When Li2InAlS4 [#121] is calculated with PBEsol, the cell volume V is 331.6 Å³ and the number of formula units Z is 2. When TiPdNiGa [F-43m] is calculated with PET-OMat-S (machine-learned potential), the unit-cell volume (Z = 4) is 226.2 Å³. When Rb2Ga2Sb2O7 [P-3m1] is calculated with r2SCAN, the unit cell volume (13 atoms) is 247.8 Å³. We ran MACE-MPA-0 (machine-learned potential) on CuNbO3 [R-3c] and found that its cell volume V (hexagonal axes, Z = 6) is 347.3 Å³. When Tl5GaF8 [#216] is calculated with r2SCAN, the volume of the unit cell (Z = 4) is 1273 Å³. When Rb2Pt2In [Immm] is calculated with r2SCAN+rVV10, the unit cell volume (Z = 2) is 277.9 Å³. When aluminum fluoride (AlF3) [#2] is calculated with r2SCAN, the volume of the unit cell is 873.6 Å³ and the number of formula units Z is 20. We ran r2SCAN on Ti3Ru2Ga3 [#189] and found that its unit-cell volume is 124.8 Å³, its number of atoms in the cell is 8 and its volume per atom is 15.60 Å³. We ran r2SCAN on Nb2BiO6 [C2/m] and found that its conventional cell volume is 256.6 Å³ and its number of atoms in the cell is 18. When Sr3Au2 [#148] is calculated with r2SCAN+rVV10, the unit cell volume (hexagonal axes) is 1464 Å³ and the number of atoms in the cell is 45. We ran r2SCAN on TlFeTiS3 [#2] and found that its unit cell volume (24 atoms) is 508.6 Å³. We ran LDA on xenotime-type scandium phosphate and found that its unit cell volume (Z = 4) is 241.9 Å³ and its volume per atom is 10.08 Å³. We ran r2SCAN+rVV10 on thorium ditelluride (ThTe2) [#176] and found that its unit cell volume (Z = 6) is 606.4 Å³. When ScMn31Si8B12 [#6] is calculated with r2SCAN, the cell volume (Z = 1) is 572.5 Å³ and the volume per atom is 11.01 Å³. When HfNbO4 [#166] is calculated with PBE, the unit cell volume (hexagonal axes) is 193.7 Å³ and the number of atoms in the cell is 18. We ran r2SCAN+rVV10 on Sc2In2N [R-3m] and found that its unit cell volume (hexagonal axes, Z = 3) is 281.7 Å³. When Zr3TiPt4Pd8 [#139] is calculated with PBEsol, the cell volume V is 494.4 Å³ and the number of formula units Z is 2. When MoRuN2 [#58] is calculated with PET-MAD-S 1.6 (machine-learned potential), the unit cell volume is 78.84 Å³ and the number of formula units Z is 2. When PtPS [#198] is calculated with r2SCAN+D3(BJ), the unit cell volume is 196.4 Å³, the number of atoms in the cell is 12 and the volume per atom is 16.37 Å³. When LaBi3In4O12 [#6] is calculated with PBEsol, the cell volume V (Z = 1) is 274.8 Å³. We ran r2SCAN on Ba4Pb3Ti4Nb4O24 [#164] and found that its unit-cell volume is 528.1 Å³, its number of formula units Z is 1 and its volume per atom is 13.54 Å³. We ran r2SCAN+D3(BJ) on C5H8Se3 [#15] and found that its cell volume (Z = 4) is 824.0 Å³. When Hf2ReS3Se3 [Cm] is calculated with rVV10, the unit-cell volume is 402.0 Å³ and the number of atoms in the cell is 18. We ran PBEsol on Fe3Ni [#65] and found that its unit cell volume (8 atoms) is 87.67 Å³.